Computed values

[DFT (LDA)] Gd1 Ru1 Si1 in P4/nmm: total magnetic moment = 7.23 μB per formula unit
[MS2] Mn3 Sn1 in I4/mmm (remark: another spin order may be lower): total magnetic moment = 1.01 μB per formula unit
[DFT-PBE] Fe2 Ni1 Si6 in Cmmm: total magnetic moment = 0.00 μB per formula unit
[DFT-r2SCAN] Ni3 Pt12 Ru1 in P4/mmm: total magnetic moment = 8.31 μB per formula unit
[DFT-r2SCAN] In4 Li3 Y1 in Fmm2: total magnetic moment = 0.00 μB per formula unit
[DFT-r2SCAN] K2SrBeI4Br2 in C2/c: total magnetic moment = 0.00 μB per formula unit
[DFT-PBE] B1 Na1 Ni3 in P6/mmm: total magnetic moment = 0.00 μB per formula unit
[DFT-r2SCAN] TbPdGa2 in Cmcm (remark: 4f moments left out): total magnetic moment = 0.00 μB per formula unit
[r2SCAN+U] Fe2 O5 Sr3 in Immm: total magnetic moment = 0.00 μB per formula unit
[r2SCAN+rVV10] Rh3V2O10 in P-421m (remark: the magnetic order is undecided): total magnetic moment = 0.87 μB per formula unit
[DFT-r2SCAN] CoNi2Si6 in P-3m1: total magnetic moment = 0.00 μB per formula unit
[DFT-r2SCAN] Co1 Ga2 Mn1 in P4/mmm: total magnetic moment = 2.58 μB per formula unit
[r2SCAN+U+rVV10] Br12 Mn5 in P1 (remark: the magnetic order is undecided): total magnetic moment = 23.00 μB per formula unit
[r2SCAN+rVV10] Bi1 Np2 S6 Tl3 in C2/m: total magnetic moment = 0.00 μB per formula unit
[DFT-PBE] As1 Ba1 H1 Mg1 in P31m: total magnetic moment = 0.00 μB per formula unit
[PBEsol+SOC] Co2 Hf1 Pt2 Zn2 Zr1 in P4̄m2 (remark: another spin order may be lower): total magnetic moment = 1.86 μB per formula unit
[r2SCAN+rVV10] La1 Pt1 Sn2 in Cmcm: total magnetic moment = 0.00 μB per formula unit
[r2SCAN+rVV10] Pu1 Rb1 Sn1 Te3 in P2₁/m: total magnetic moment = 5.00 μB per formula unit
[DFT-r2SCAN] Al3 Mn4 Ti1 in P4/mmm: total magnetic moment = 11.13 μB per formula unit
[DFT-HSE06] Ag1 Cu1 Ga1 In1 Te4 in I4̄: total magnetic moment = 0.00 μB per formula unit
[DFT-r2SCAN] potassium hexafluorosilicate in P3̄m1: total magnetic moment = 0.00 μB per formula unit
[DFT-r2SCAN] Bi4 Ca4 Sn1 in Fd3̄m: total magnetic moment = 0.00 μB per formula unit
[DFT-r2SCAN] As4 Pd1 Te8 Zr8 in R3̄m: total magnetic moment = 0.00 μB per formula unit
[LDA+U] Mn5 O12 Sb1 in C2/m (remark: another spin order may be lower): total magnetic moment = 16.00 μB per formula unit
[DFT-PBE] zinc manganite in I4₁/amd (remark: not the ground state): total magnetic moment = 8.00 μB per formula unit
[DFT-r2SCAN] V3Mo3Si2 in R32: total magnetic moment = 0.00 μB per formula unit
[LAK] hexagonal copper(II) sulfide: total magnetic moment = 0.00 μB per formula unit
[DFT-r2SCAN] Ag6 Al4 Ge2 O12 Sr1 in C2/m: total magnetic moment = 0.00 μB per formula unit
[DFT-PBE] B4 Mn2 Si1 V1 in Pmmm: total magnetic moment = 1.94 μB per formula unit
[DFT-r2SCAN] Al5 Au3 Be1 in Imm2: total magnetic moment = 0.00 μB per formula unit
[r2SCAN+rVV10] K2Tl2Al3F13 in P2/m: total magnetic moment = 0.00 μB per formula unit
[DFT-r2SCAN] Na2 Pb1 S2 in P3̄: total magnetic moment = 0.00 μB per formula unit